DFT results

* orthorhombic BaZrTe3 (Cmcm): r²SCAN+rVV10 cell volume (Z = 4) 672.4 Å³
* orthorhombic K2PdI2Br4 (Imm2): r2SCAN volume of the conventional unit cell (Z = 2) 606.4 Å³
* Ag3Al4 (R-3m): PBEsol volume of the conventional unit cell (hexagonal axes) 342.3 Å³, number of atoms in the cell 21
* orthorhombic TbBiCl6 (Amm2): r²SCAN+rVV10 volume of the conventional unit cell (16 atoms) 389.1 Å³
* monoclinic BaSnPbTe3 (C2/m): PET-MAD-S 1.6 (machine-learned potential) unit-cell volume 886.2 Å³, number of formula units Z 4, volume per atom 36.93 Å³
* monoclinic LiAl2Br8 (C2/m): r²SCAN+rVV10 volume of the conventional unit cell 654.1 Å³, number of atoms in the cell 22
* rhombohedral RbTa(BO3)2 (R-3c): r2SCAN unit-cell volume (hexagonal axes) 790.2 Å³, number of formula units Z 6
* monoclinic SrMn2O4 (P21/m): r²SCAN+U+rVV10 volume of the conventional unit cell 160.9 Å³, number of atoms in the cell 14
* trigonal Pt2NiCuAl5 (P3m1): MACE-MPA-0 (machine-learned potential) cell volume 149.7 Å³, number of atoms in the cell 9
* ThMn12-type TiBe12: PBE volume of the unit cell 222.6 Å³, number of atoms in the cell 26
* hexagonal MoRuP (P-62m): PBE cell volume V (9 atoms) 123.4 Å³, volume per atom 13.71 Å³
* tetragonal Ti2Ag (I4/mmm): r2SCAN conventional cell volume (6 atoms) 102.5 Å³, volume per atom 17.08 Å³
* orthorhombic YMg5Zr4 (Cmmm): r2SCAN unit cell volume (Z = 2) 479.8 Å³, volume per atom 23.99 Å³
* Ca2ZrPt7P3 (I-4m2): HSE06 unit cell volume (Z = 2) 446.0 Å³
* Remeika phase Pr3Co4Sn13: r2SCAN unit-cell volume (40 atoms) 885.2 Å³
* trigonal Fe2AlSi2 (P-3m1): OFR2 unit cell volume (Z = 1) 60.99 Å³